Calculated properties

Sc₂Ge₂Te₅ in P-3m1, No. 164
functional: rev-vdW-DF2
cell volume V: 256.8 Å³
number of formula units Z: 1